Computed values

Within r²SCAN+U and HSE06, V3NbO8 (Cm) (remark: signs depend on the cell's orientation) is found to have a piezoelectric modulus e31 of -0.21 C/m², a piezoelectric modulus e32 of -0.07 C/m², a piezoelectric modulus e33 of 0.29 C/m² and a piezoelectric modulus e35 of -0.02 C/m².
Within r²SCAN+rVV10, Y8GeP3Te4 (R-3m) is found to have a resistivity × MFP, worst axis of 45.9 ×10⁻¹⁶ Ω m².
Within r²SCAN+D3(BJ), Ga5InN6 (P31m) is found to have a calculated electronic band gap of 1.84 eV.
SnSbBS4 (P21) was studied in r²SCAN and r²SCAN+rVV10 (remark: signs depend on the cell's orientation), where its electrooptic constant r12 equals -10.7 pm/V, its electrooptic constant r22 equals -2.93 pm/V, its electrooptic constant r52 equals 2.44 pm/V, its electrooptic constant r61 equals -1.92 pm/V, its electrooptic constant r43 equals -0.69 pm/V and its electrooptic constant r63 equals 0.53 pm/V.